First-principles data

Nb2CrCo3 (space group #166) by r²SCAN → E_above_hull 83 meV/atom, cohesion energy 5.09 eV atom⁻¹, DOS at EF 0.96 per eV per atom, bare Sommerfeld coefficient 13.50 mJ/(mol K²), ρ_calc 8.72 g/cm3
Ba3InSn8 (space group #156) by r²SCAN → E_above_hull 134 meV/atom, cohesion energy 3.28 eV atom⁻¹, DOS at EF 0.33 per eV per atom, bare Sommerfeld coefficient 9.4 mJ/(mol K²), ρ_calc 6.41 g/cm3, DFT+SOC formation energy -0.397 eV atom⁻¹
ReTcO6 (space group #225) by r²SCAN → E_above_hull 4 meV/atom, cohesion energy 5.47 eV atom⁻¹, DOS at EF 0.24 per eV per atom, bare Sommerfeld coefficient 4.56 mJ/(mol K²), ρ_calc 6.03 g/cm3, DFT+SOC formation energy -1.611 eV atom⁻¹
Ca3In2Ga4 (space group #156) by r²SCAN → E_above_hull 35 meV/atom, cohesion energy 3.05 eV atom⁻¹, DOS at EF 0.13 per eV per atom, bare Sommerfeld coefficient 2.70 mJ/(mol K²), ρ_calc 5.03 g/cm3
GdMg2Ni9 (space group #166) by r²SCAN → E_above_hull 0.0 meV/atom, cohesion energy 4.33 eV atom⁻¹, DOS at EF 0.67 per eV per atom, bare Sommerfeld coefficient 19.1 mJ/(mol K²), ρ_calc 7.78 g/cm3
Sc6As2S (space group C2/m) by r²SCAN → E_above_hull 3 meV/atom, cohesion energy 4.86 eV atom⁻¹, DOS at EF 0.61 per eV per atom, bare Sommerfeld coefficient 12.96 mJ/(mol K²), ρ_calc 4.10 g/cm3
FeRu2Ir (space group Pnma) by r²SCAN → E_above_hull 118 meV/atom, cohesion energy 6.08 eV atom⁻¹, DOS at EF 0.87 per eV per atom, bare Sommerfeld coefficient 8.24 mJ/(mol K²), ρ_calc 14.06 g/cm3, DFT+SOC formation energy 0.012 eV atom⁻¹
Fe2Sb (space group #139) by r²SCAN → E_above_hull 31 meV/atom, cohesion energy 3.93 eV atom⁻¹, DOS at EF 0.43 per eV per atom, bare Sommerfeld coefficient 3.06 mJ/(mol K²), ρ_calc 7.88 g/cm3, DFT+SOC formation energy 0.034 eV atom⁻¹
NdIrIn2 (space group Cmcm) by r²SCAN (remark: 4f levels left out) → E_above_hull 0.0 meV/atom, DOS at EF 0.61 per eV per atom, bare Sommerfeld coefficient 5.72 mJ/(mol K²), ρ_calc 10.32 g/cm3, DFT+SOC formation energy -0.669 eV atom⁻¹
ScZr2NiAg2Al3 (space group Amm2) by r²SCAN → E_above_hull 84 meV/atom, cohesion energy 4.50 eV atom⁻¹, DOS at EF 0.70 per eV per atom, bare Sommerfeld coefficient 14.94 mJ/(mol K²), ρ_calc 6.06 g/cm3
WPt6Ga (space group P4/mmm) by r²SCAN → E_above_hull 60 meV/atom, cohesion energy 5.94 eV atom⁻¹, DOS at EF 0.58 per eV per atom, bare Sommerfeld coefficient 10.88 mJ/(mol K²), ρ_calc 19.47 g/cm3
Y7Pt5In6Ge3 (space group P-6) by r²SCAN → E_above_hull 0.0 meV/atom, cohesion energy 5.00 eV atom⁻¹, DOS at EF 0.30 per eV per atom, bare Sommerfeld coefficient 14.7 mJ/(mol K²), ρ_calc 8.95 g/cm3, DFT+SOC formation energy -1.030 eV atom⁻¹